Formula, Symmetry, System, Functional, Remark, Result
Ru3PtNi3Ge4, "P3m1, no. 156", "neutral Ru antisite on the Ge site (8-fold site), relative to the pure elements, supercell of 33 atoms", BEEF-vdW, doubtful: it includes the strain energy of another functional's geometry, formation enthalpy 1.7 eV
Fr2Mn2BrCl5, Amm2, +0.8% uniaxial strain along [100], HSE, not the ground state, maximum atom-resolved spin moment 4.615 Bohr magnetons